First-principles data

At the r²SCAN+U level, Zn4Ni5Te3O18 in P3 shows a K$_0$ of 174 GPa.
According to r²SCAN+U, BaCu$_8$Mg$_2$V$_6$O$_{26}$ in #6 has a maximum on-site magnetic moment of 0.66 Bohr magnetons, a saturation magnetic polarisation J$_s$ of 0.00 T and an E(lowest non-FM order) − E(FM) of -17 meV per magnetic atom.
According to HSE06, K$_2$NiRh$_3$F$_{12}$ in #166 has a calculated bandgap E$_g$ for a single spin orientation of 3.63 eV.
At the HSE06 with spin–orbit coupling level, electrons in Sb2Se3 in C2/m shows a maximum S²σ/τ at 300 K of 14 ×10¹⁰ W/(m K² s), a maximum S²σ/τ at 600 K of 33 ×10¹⁰ W/(m K² s) and a maximum S²σ/τ at 900 K of 49 ×10¹⁰ W/(m K² s).